First-principles data

When TaRu2Co (P4/mmm) is calculated with PET-OMat-S (machine-learned potential), the unit-cell volume is 55.68 Å³, the number of formula units Z is 1 and the volume per atom is 13.92 Å³. When MgTiCuIn (P4mm) is calculated with PBEsol, the unit cell volume (4 atoms) is 68.89 Å³. We ran rev-vdW-DF2 on TlBaPbBiAsF5 (Pmn21) and found that its volume of the conventional unit cell is 442.6 Å³ and its number of formula units Z is 2. We ran r2SCAN on PbBiO2F (No. 11) and found that its unit-cell volume is 178.8 Å³, its number of formula units Z is 2 and its volume per atom is 17.88 Å³. We ran LDA on Cd2Zn3Se5 (No. 160) and found that its conventional cell volume (hexagonal axes) is 719.8 Å³ and its number of atoms in the cell is 30. We ran PBE on gamma-CuI and found that its unit cell volume (Z = 4) is 228.0 Å³. When HfVS2Se2 (No. 12) is calculated with r2SCAN+rVV10, the volume of the conventional unit cell (12 atoms) is 256.8 Å³ and the volume per atom is 21.40 Å³. When 2H-SiC (No. 186) is calculated with non-SCC DFTB (tight binding), the unit cell volume is 42.23 Å³ and the number of atoms in the cell is 4. We ran r2SCAN+U on ilmenite-type MnGeO3 (No. 148) and found that its cell volume (hexagonal axes) is 314.1 Å³, its number of atoms in the cell is 30 and its volume per atom is 10.47 Å³. We ran HSEsol on ScGe (No. 63) and found that its conventional cell volume is 148.1 Å³ and its number of formula units Z is 4. When TiN (No. 194) is calculated with PBEsol, the volume of the conventional unit cell (Z = 2) is 38.56 Å³. When Ti10Sn3Sb3 (P-62m) is calculated with PBEsol, the unit-cell volume (Z = 1) is 294.6 Å³. We ran r2SCAN on Mg2BeSe3 (No. 44) and found that its conventional cell volume (Z = 2) is 275.8 Å³. When NaMg4As3 (No. 166) is calculated with r2SCAN, the cell volume V (hexagonal axes, Z = 3) is 555.6 Å³. When Ba2LuBeO3(BO3) (R3m) is calculated with r2SCAN, the unit-cell volume (hexagonal axes) is 454.1 Å³ and the number of formula units Z is 3. When ZrNiAgAl (No. 164) is calculated with EAM (force field), the unit cell volume (Z = 2) is 140.9 Å³ and the volume per atom is 17.61 Å³.